r2SCAN predicts that the orthorhombic-I ZrO2 (001) surface (terminated by O over Zr) has an outer atoms move out from slab middle (O) of -0.10 Å.
r2SCAN predicts that V2MoZn (space group P4/mmm) has an electrons per atom (filled shells, V 3d) of 4.0, a band centre from the Fermi level (filled shells, V 3d) of -1.74 eV, an electrons per atom (filled shells, Mo 4d) of 5.5, a band centre from the Fermi level (filled shells, Mo 4d) of -2.46 eV, an electrons per atom (filled shells, Zn 3d) of 9.9 and a band centre from the Fermi level (filled shells, Zn 3d) of -7.23 eV.